formula; space group; theory; result
Fe4Bi2O9; Pbam, no. 55; r2SCAN0; unit-cell volume (Z = 2) 402.0 Å³
zinc-blende cadmium sulphide; -; DFT (PBEsol); unit cell volume (Z = 4) 198.9 Å³
CrGeN2; P6_3/mmc, no. 194; DFT (PBEsol); "cell volume V (Z = 2) 79.81 Å³; volume per atom 9.976 Å³"
PaNaO3; Pnma, no. 62; r2SCAN meta-GGA; "cell volume 289.8 Å³; number of atoms in the cell 20; volume per atom 14.49 Å³"
yttrium niobate; P-4m2, no. 115; DFT (PBEsol); "cell volume V 67.61 Å³; number of atoms in the cell 6"
Pt3CaO4; Pm-3n, no. 223; r2SCAN meta-GGA; "volume of the conventional unit cell 195.5 Å³; number of formula units Z 2"
Pd4CsAs2; R-3m, no. 166; r2SCAN meta-GGA; unit cell volume (hexagonal axes, 21 atoms) 459.5 Å³
SnLi2TeO6; R3, no. 146; r2SCAN+rVV10; "unit-cell volume (hexagonal axes) 306.6 Å³; number of atoms in the cell 30"
Ca3GeN; Pm-3m; PET-OMat-S (machine-learned potential); unit cell volume (Z = 1) 112.2 Å³
W2TaAs; P4/nmm, no. 129; r2SCAN meta-GGA; "unit cell volume 133.0 Å³; number of atoms in the cell 8; volume per atom 16.62 Å³"
YHfF7; P21; r2SCAN meta-GGA; "conventional cell volume (18 atoms) 276.3 Å³; volume per atom 15.35 Å³"
Ag2Ta; P6/mmm, no. 191; r2SCAN meta-GGA; "volume of the conventional unit cell 51.12 Å³; number of formula units Z 1"
CCl3F3Si; C2/m; PET-MAD-S 1.6+D3(BJ) (machine-learned potential); volume of the unit cell (Z = 4) 654.6 Å³
Pd8As; Cmmm, no. 65; r2SCAN meta-GGA; cell volume V (18 atoms) 278.3 Å³
CuPt3Ca2; R-3m, no. 166; HSE06 hybrid DFT; "unit cell volume (hexagonal axes, 18 atoms) 328.2 Å³; volume per atom 18.23 Å³"
Bi4Ba2Sb; I4/mmm, no. 139; r2SCAN+rVV10; "volume of the conventional unit cell 509.3 Å³; number of formula units Z 2"
AgCsO2; C2/c, no. 15; SevenNet-l3i5 (machine-learned potential); cell volume V (Z = 4) 409.8 Å³
Mg6ScY; P4/mmm, no. 123; DFT (PBEsol); unit cell volume (Z = 1) 188.9 Å³
tetragonal PbTiO3; P4mm; AM05; "conventional cell volume (Z = 1) 66.55 Å³; volume per atom 13.31 Å³"
Ag5ScY4; P4/mmm, no. 123; r2SCAN meta-GGA; volume of the unit cell (Z = 1) 230.3 Å³
rock-salt LiBr; Fm-3m; r2SCAN+rVV10; "unit cell volume 160.9 Å³; number of atoms in the cell 8"
Pt3Sc4; R-3m, no. 166; r2SCAN meta-GGA; "cell volume (hexagonal axes, Z = 3) 409.2 Å³; volume per atom 19.48 Å³"
praseodymium oxyiodide; P4/nmm, no. 129; optB86b-vdW; "unit-cell volume 154.3 Å³; number of atoms in the cell 6"
AgAu; R-3m, no. 166; DFT (PBE); "unit cell volume (hexagonal axes) 107.8 Å³; number of formula units Z 3; volume per atom 17.97 Å³"